Computed values

Task: estimate the r2SCAN meta-GGA result for Sr5Al2Sn7 [C2/m, no. 12].
Answer: formation energy from the elements -0.56 eV atom⁻¹

Q: What does GGA-PBEsol give for Cu3PTe4 [P-43m]?
A: The formation energy from the elements is 0.04 eV atom⁻¹.

Task: estimate the PET-MAD-S 1.6 (machine-learned potential) result for Sr2Au6Pb [Fm-3m, no. 225].
Answer: formation energy from the elements -0.49 eV atom⁻¹

Task: estimate the r2SCAN meta-GGA result for Pd5PtZn4 [P4/mmm, no. 123].
Answer: formation energy from the elements -0.50 eV atom⁻¹

Q: What does r2SCAN meta-GGA give for sudburyite (palladium antimonide)?
A: The formation energy from the elements is -0.43 eV atom⁻¹.

Q: What does PET-OMat-S (machine-learned potential) give for CoCuBi [F-43m]?
A: The formation energy from the elements is 0.61 eV atom⁻¹.

Q: What does r2SCAN meta-GGA give for HfTiSe3 [P2_1/m, no. 11] (remark: doubtful: it includes the strain energy of another functional's geometry)?
A: The formation energy from the elements is -1.38 eV atom⁻¹.

Task: estimate the r2SCAN meta-GGA result for Ca2Au4ZnAl3 [P-4m2, no. 115].
Answer: formation energy from the elements -0.65 eV atom⁻¹